First-principles data

Task: estimate the PBEsol result for Cd1 Mg1 S1 Te1 in Pmc21.
Answer: volume of the conventional unit cell (8 atoms) 226.3 Å³

Task: estimate the PBE result for Cr2 Mo1 N2 Nb1 in P4mm.
Answer: unit cell volume 65.74 Å³ and number of formula units Z 1

Task: estimate the SevenNet-0 (machine-learned potential) result for cubic perovskite CsYbCl3 in Pm-3m.
Answer: cell volume 160.1 Å³, number of atoms in the cell 5 and volume per atom 32.02 Å³

Task: estimate the r2SCAN+D3(BJ) result for C11H20P2O3 in P1 (remark: doubtful: the cell isn't fully relaxed).
Answer: volume of the unit cell 343.9 Å³ and number of atoms in the cell 36

Q: What does r2SCAN give for Cu1 Dy1 O1 Se1 in P4/nmm?
A: The volume of the unit cell (8 atoms) is 132.1 Å³.

Task: estimate the r2SCAN+rVV10 result for C1 F1 K1 O3 Zn1 in P-6c2.
Answer: conventional cell volume 178.2 Å³, number of formula units Z 2 and volume per atom 12.73 Å³

Task: estimate the revTPSS result for HfSi5N8 in R-3m.
Answer: cell volume V (hexagonal axes) 386.9 Å³ and number of atoms in the cell 42

Q: What does r2SCAN give for K1 O3 Se1 Tl1 in P-3?
A: The volume of the unit cell is 240.2 Å³ and the number of formula units Z is 2.

Q: What does PET-OMAD-S (machine-learned potential) give for Al1 In1 O3 in P63/mmc?
A: The conventional cell volume (10 atoms) is 109.4 Å³.

Q: What does AM05 give for hcp Ru in P63/mmc?
A: The conventional cell volume (2 atoms) is 26.46 Å³.

Task: estimate the MEAM (force field) result for Pt1 V2 in I4/mmm.
Answer: unit cell volume (Z = 2) 85.06 Å³

Task: estimate the r2SCAN+rVV10 result for Co1 In2 La1 Te1 in P4/mmm.
Answer: unit cell volume (Z = 1) 125.9 Å³

Q: What does PBE give for Cl1 Hf2 P1 Si2 in P4mm?
A: The unit cell volume (6 atoms) is 103.2 Å³.

Task: estimate the PBE result for antiperovskite Nd3TlN.
Answer: conventional cell volume 128.2 Å³, number of atoms in the cell 5 and volume per atom 25.64 Å³

Q: What does PET-OMAD-S (machine-learned potential) give for In2 Sb3 in P-3m1 (remark: doubtful: it relaxed to a cell whose proportions differ from the given one's by over 8%)?
A: The volume of the conventional unit cell is 143.6 Å³, the number of atoms in the cell is 5 and the volume per atom is 28.71 Å³.

Q: What does PBEsol give for Co2 Si1 Sn1 Zn2 in Amm2?
A: The volume of the unit cell is 179.4 Å³ and the number of atoms in the cell is 12.

Q: What does BEEF-vdW give for Ac1 Mn1 O6 Te1 in P-31c?
A: The unit cell volume is 263.4 Å³ and the number of atoms in the cell is 18.

Task: estimate the LDA result for Ge1 Se2 Sn1 in P4/mmm.
Answer: unit cell volume (4 atoms) 93.47 Å³

Task: estimate the r2SCAN result for Hf2 In1 Tc1 in Fm-3m.
Answer: cell volume (16 atoms) 307.7 Å³

Task: estimate the r2SCAN+rVV10 result for LiAlTeSe in Pna21.
Answer: cell volume V (16 atoms) 420.6 Å³

Task: estimate the BEEF-vdW result for TiZnGa2 in P4/mmm.
Answer: unit cell volume 62.12 Å³, number of atoms in the cell 4 and volume per atom 15.53 Å³

Task: estimate the SevenNet-l3i5 (machine-learned potential) result for Ba2 O3 Zn1 in Immm.
Answer: volume of the conventional unit cell (12 atoms) 218.5 Å³

Q: What does r2SCAN give for RuCu3Al4 in P4/mmm?
A: The unit cell volume is 104.3 Å³, the number of formula units Z is 1 and the volume per atom is 13.04 Å³.

Q: What does PBEsol give for Heusler ScPd2Al?
A: The volume of the conventional unit cell (Z = 4) is 250.6 Å³.

Task: estimate the r2SCAN result for magnesium closo-dodecaborate (MgB12H12) in R-3.
Answer: unit-cell volume (hexagonal axes, 75 atoms) 714.0 Å³ and volume per atom 9.520 Å³

Task: estimate the OFR2 result for fluorite-type lead difluoride.
Answer: unit cell volume 204.1 Å³, number of atoms in the cell 12 and volume per atom 17.01 Å³

Q: What does AFQMC give for cubic gallium(III) phosphide?
A: The unit cell volume (8 atoms) is 160.8 Å³.

Q: What does rev-vdW-DF2 give for Mo2 Nb2 Se1 Te7 in P3m1?
A: The unit cell volume (12 atoms) is 303.7 Å³.

Q: What does PBEsol give for ReB3 in R-3m?
A: The unit cell volume (hexagonal axes, Z = 6) is 216.6 Å³.

Task: estimate the PBEsol result for Mo2 Pd6 Pt1 in C2/m.
Answer: conventional cell volume (Z = 2) 263.3 Å³

Task: estimate the r2SCAN result for As1 Ir1 S1 in Pca21.
Answer: volume of the conventional unit cell 196.2 Å³ and number of formula units Z 4

Task: estimate the vdW-DF-cx result for Th4N4BrCl3 in I4mm.
Answer: unit cell volume 464.7 Å³, number of formula units Z 2 and volume per atom 19.36 Å³